LiTiTe2 (P-3m1, #164)
functional: DFT (PBEsol)
net moment: 0.38 μB/formula unit

MnCo4Zn (C2/m, #12)
functional: DFT (r2SCAN)
net moment: 10.62 μB/formula unit

ZrOS (Pnma)
functional: hybrid DFT (HSE06)
net moment: 0.00 μB/formula unit

Sr(NH2)2 (I41/amd, #141)
functional: DFT (r2SCAN)
net moment: 0.00 μB/formula unit